Simulation summary

formula, symmetry, system, theory, remark, result
Pm6WO12, R-3, -, r2SCAN, 4f levels left out, calculated E_gap 3.36 eV
K2Cu3US5, Cmcm, -, r2SCAN, -, K-site Vzz -0.93 ×10²¹ V/m²; asymmetry parameter η of the K EFG tensor 0.14; magnitude of CQ(K) 1.35 MHz; highest-frequency K NQR line 0.677 MHz
C16H14BaO8, C2/c, -, r2SCAN+rVV10, -, energy separation between the two highest valence bands 0.00 eV
Sc10Si3As3, P-62m, -, r2SCAN, -, Si-site Vzz 2.80 ×10²¹ V/m²; asymmetry parameter η of the Si EFG tensor 0.14; As-site Vzz 6.61 ×10²¹ V/m²; asymmetry parameter η of the As EFG tensor 0.17; magnitude of CQ(As) 49.7 MHz; highest-frequency As NQR line 25.0 MHz
HfZrO4, Pc, "La-for-Hf substitution next to a Sc-for-Hf substitution, ordered arrangement of the alloy atoms", HSE06, the host may rearrange around La_Hf–Sc_Hf(+1), net spin magnetic moment ms at defect charge +1 1 Bohr magnetons
ScCr(BO3)2, R-3, -, r2SCAN+U, -, "ab-plane hole mass 3.0 mₑ; c-axis hole mass mh,c 1.7 mₑ"
C12H15N5O3, P-1, -, r2SCAN+rVV10 shifted to the HSE06 gap, -, direct absorption edge (α = 1 μm⁻¹) 4.02 eV; calculated optical absorption onset relative to Eg 0.05 eV; direct absorption edge (α = 10 μm⁻¹) 4.02 eV; α at 589 nm (direct transitions only) 0.00 per μm; ideal PCE at 0.5 μm absorber thickness (direct transitions only) 0.0 %
MgPo, Fm-3m, (100) surface, r2SCAN, -, surface ionization energy 4.89 eV
C15H10BrFO2S, P-1, -, r2SCAN+rVV10, -, effective mass of holes in a direction inclined at 16° to [111] 3.6 mₑ; effective mass of holes in a direction inclined at 27° to [11−1] 8.1 mₑ; effective mass of holes in a direction inclined at 16° to [1−1−1] 14 mₑ
Ba2Bi2O5, P21/c, -, r2SCAN, -, average volume per atom 18.9 Å^3/atom
Zn2VO4, Imma, -, r2SCAN+U, -, MFA critical temperature Tc 42 K; Weiss constant θ -44 K; width of the magnon spectrum 21 meV; largest spin-wave velocity 8.6 km s⁻¹
NaLi2AsF6, R3, -, r2SCAN + SOC, -, r2SCAN gap with SOC 5.73 eV